DFT results

We ran r2SCAN+U on CaMnSbO6 (P-31c) (at 600 K) (remark: metallic, and in good metals electrons carry most of the heat; the lattice part leaves out scattering by electrons, so may be too high) and found that its κL,a is 3.0 W/(m·K), its lattice thermal conductivity along the b axis is 3.0 W/(m·K) and its lattice thermal conductivity κl in the c direction is 1.3 W/(m·K). When ZrVO4 (P2/c) (at 300 kelvin) is calculated with r2SCAN+U, the κ_lat is 8.7 W/(m·K), the isotopically pure κph is 8.8 W/(m·K), the κ_lat (grain size 100 nm) is 6.2 W/(m·K), the lattice thermal diffusivity is 3.0 mm²/s, the CV/V is 2.92 MJ/(m³ K) and the anharmonic linewidth/frequency (heat-capacity-weighted, %) is 1.8. When rhodochrosite (MnCO3) (R-3c) (at 600 K) is calculated with r2SCAN+U, the κ_lat is 3.4 W/(m·K), the isotopically pure κph is 3.4 W/(m·K), the κ_lat (grain size 100 nm) is 3.0 W/(m·K), the lattice thermal diffusivity is 1.0 mm²/s, the CV/V is 3.32 MJ/(m³ K) and the anharmonic linewidth/frequency (heat-capacity-weighted, %) is 3.8. When CoBO3 (R-3c) (at 300 K) is calculated with r2SCAN+U, the κ_lat is 71 W/(m·K), the isotopically pure κph is 71 W/(m·K), the κ_lat (grain size 100 nm) is 33 W/(m·K), the lattice thermal diffusivity is 24 mm²/s, the CV/V is 2.98 MJ/(m³ K) and the anharmonic linewidth/frequency (heat-capacity-weighted, %) is 0.43. When SbSeI (Pnma) (at 300 kelvin) is calculated with r2SCAN+rVV10, the κL,a is 0.49 W/(m·K), the lattice thermal conductivity along the b axis is 2.8 W/(m·K) and the lattice thermal conductivity κl in the c direction is 0.61 W/(m·K). We ran r2SCAN+rVV10 on SrYCuTe2Se (Cmcm) (at 300 K) and found that its κL,a is 2.5 W/(m·K), its lattice thermal conductivity along the b axis is 1.4 W/(m·K) and its lattice thermal conductivity κl in the c direction is 1.8 W/(m·K). We ran r2SCAN+rVV10 on NbSe2Br2 (C2/m) (at 600 K) and found that its κL,a is 1.9 W/(m·K), its lattice thermal conductivity along the b axis is 2.9 W/(m·K) and its lattice thermal conductivity κl in the c direction is 0.62 W/(m·K). We ran DFT (r2SCAN) on LiDyP4O12 (C2/c) (at 600 kelvin) and found that its κL,a is 1.9 W/(m·K), its lattice thermal conductivity along the b axis is 1.8 W/(m·K) and its lattice thermal conductivity κl in the c direction is 1.6 W/(m·K). When Bi2CuIrO8 (Cmmm) (at 600 kelvin) is calculated with DFT (r2SCAN) (remark: metallic, and in good metals electrons carry most of the heat; the lattice part leaves out scattering by electrons, so may be too high), the κL,a is 3.3 W/(m·K), the lattice thermal conductivity along the b axis is 3.2 W/(m·K) and the lattice thermal conductivity κl in the c direction is 2.8 W/(m·K). We ran r2SCAN+rVV10 on Ba3AlAs3 (Cmce) (at 300 K) and found that its κ_lat is 1.1 W/(m·K), its isotopically pure κph is 1.1 W/(m·K), its κ_lat (grain size 100 nm) is 0.80 W/(m·K), its lattice thermal diffusivity is 0.91 mm²/s, its CV/V is 1.22 MJ/(m³ K) and its anharmonic linewidth/frequency (heat-capacity-weighted, %) is 2.3. When CsGa3S5 (P21/c) (at 300 K) is calculated with r2SCAN+rVV10, the κL,a is 0.60 W/(m·K), the lattice thermal conductivity along the b axis is 1.0 W/(m·K) and the lattice thermal conductivity κl in the c direction is 1.3 W/(m·K). When Sr2Cu2S3 (C2/m) (at 300 K) is calculated with DFT (r2SCAN), the κL,a is 2.7 W/(m·K), the lattice thermal conductivity along the b axis is 4.5 W/(m·K) and the lattice thermal conductivity κl in the c direction is 2.1 W/(m·K). We ran DFT (r2SCAN) on Ag2TeO4 (C2/m) (at 300 kelvin) and found that its κ_lat is 4.6 W/(m·K), its isotopically pure κph is 4.7 W/(m·K), its κ_lat (grain size 100 nm) is 4.0 W/(m·K), its lattice thermal diffusivity is 1.9 mm²/s, its CV/V is 2.50 MJ/(m³ K) and its anharmonic linewidth/frequency (heat-capacity-weighted, %) is 2.9. We ran DFT (r2SCAN) on La6RhO12 (R-3) (at 600 kelvin) and found that its κL,a is 1.9 W/(m·K), its lattice thermal conductivity along the b axis is 1.9 W/(m·K) and its lattice thermal conductivity κl in the c direction is 2.3 W/(m·K). When InGaAl2O6 (C2/c) (at 600 K) is calculated with DFT (r2SCAN), the κ_lat is 3.3 W/(m·K), the isotopically pure κph is 3.3 W/(m·K), the κ_lat (grain size 100 nm) is 2.7 W/(m·K), the lattice thermal diffusivity is 1.0 mm²/s, the CV/V is 3.22 MJ/(m³ K) and the anharmonic linewidth/frequency (heat-capacity-weighted, %) is 5.0. We ran r2SCAN+U on CoAuO2 (R-3m) (at 600 kelvin) and found that its κL,a is 36 W/(m·K), its lattice thermal conductivity along the b axis is 36 W/(m·K) and its lattice thermal conductivity κl in the c direction is 19 W/(m·K).